DFT-r2SCAN run on CaF2 [No. 225], Sb interstitial migration, fluorite-type, q=+3 (remark: 4 of the search's elastic bands or relaxations gave no result, which could hide a lower path; r2SCAN's barrier changed by -0.60 eV from the smaller supercell to the larger, so it may not be converged in the cell's size) finished: 3D migration energy barrier E_m = 2.00 eV
r2SCAN+rVV10 run on cubic barium oxide (100) with a hexagonal rhenium(10-10) overlayer (remark: this method failed a lab check: work of separation) finished: interfacial work of separation = 1.42 J m-2
DFT-r2SCAN run on Ti6MoBi2 [P-62m] finished: net magnetic moment μ = 0.0 μB/atom
r2SCAN+rVV10 run on I4/mcm Co2B(211) on Pnnm CrB4(001) finished: interfacial work of separation = 4.64 J m-2, minimum interfacial distance = 1.75 Å, ΔΦ (Co2B relative to CrB4) = 0.23 eV